* InP, Sn migration by the vacancy mechanism, zinc-blende, on In's site, paired with a vacancy of In, charge -2: HSE06 (remark: this method missed its lab check) energy barrier for migration in three dimensions 2.09 eV
* Sc2WH6 [Fm-3m, No. 225]: r2SCAN shifted to the HSE06 gap 589 nm absorption coefficient due to k-conserving transitions 15 per μm, theoretical maximum power conversion efficiency of a 0.5 μm thick solar cell from direct absorption 29.2 %
* Li2YAlSe2S2 [C2, No. 5]: PBEsol minimum optical phonon frequency ω_min at the Γ point (imaginary modes negative) 71.70 cm⁻¹
* orthorhombic BaSi2 [Pnma], electrons: HSE06 + spin-orbit coupling Seebeck coefficient α for a doping density of 1e+18/cm³ at 300 K -515 μV K⁻¹, Seebeck coefficient α for a doping density of 1e+19/cm³ at 300 K -322 μV K⁻¹, Seebeck coefficient α for a doping density of 1e+20/cm³ at 300 K -166 μV K⁻¹, Seebeck coefficient α for a doping density of 1e+21/cm³ at 300 K -81 μV K⁻¹
* Mg8CoSn2 [C2/m, No. 12]: r2SCAN computed band gap with SOC 0.00 eV
* Y3Mg2Ir2PtZn [Amm2]: r2SCAN K0 103 GPa
* ScHfIr6 [P4/mmm, No. 123]: r2SCAN interband ε2 at 0.5 eV 58, interband ε2 at 0.75 eV 45, interband ε2 at 1 eV 50, interband ε2 at 1.25 eV 46, interband ε2 at 1.5 eV 25, interband ε2 at 2 eV 26
* dibarium stannate [P21/m, No. 11], at 4 GPa: HSE06 computed band gap Eg 4.58 eV
* CuAl5Se8 [F-43m], at 300 K: r2SCAN cubic force at classical thermal amplitudes (% of harmonic) 18, percentage share of four-phonon interactions in the scattering of heat-conducting phonons 6, percentage contribution of tunneling to thermal conductivity 6
* monolayer GaS on Pd(110): r2SCAN+rVV10 with HSE06 band edges (remark: this method failed a lab check: a barrier's change between two contacts, against spectra) barrier height ΦBn 1.129 eV, barrier height ΦBp 2.145 eV
* B33 TiNi [Cmcm]: r2SCAN average volume of titanium atoms by Bader partitioning 10.2 Å^3, average volume of nickel atoms by Bader partitioning 16.8 Å^3
* CrB-type vanadium monoboride: r2SCAN median phonon energy weighted by contribution to the resistivity at 77 K 35 meV